First-principles data

Sb3Ga3P2As4 (Cm) by MACE-MPA-0 (machine-learned potential) => conventional cell volume 594.9 Å³, number of formula units Z 2, volume per atom 24.79 Å³
monoclinic PtPdTe2 (C2/m, No. 12) by DFT (LDA) => conventional cell volume (16 atoms) 350.5 Å³, volume per atom 21.90 Å³
monoclinic SnCdPb2Te4 (P2/m, No. 10) by SevenNet-0 (machine-learned potential) => conventional cell volume 263.8 Å³, number of atoms in the cell 8
cubic Ni4HfMg (F-43m, No. 216) by DFT (r2SCAN) => conventional cell volume (Z = 4) 310.3 Å³
monoclinic CrZn3Ni3O8 (C2/m, No. 12) by PBE+U => conventional cell volume (30 atoms) 309.9 Å³
ZrTa2Ru (P4mm) by DFT (LDA) => conventional cell volume 67.44 Å³, number of atoms in the cell 4, volume per atom 16.86 Å³
orthorhombic NiPtCsF5 (Imma, No. 74) by PBE+U => conventional cell volume 545.6 Å³, number of atoms in the cell 32
monoclinic MoWGe2Si2 (C2/m, No. 12) by DFT-PBEsol => conventional cell volume 169.2 Å³, number of atoms in the cell 12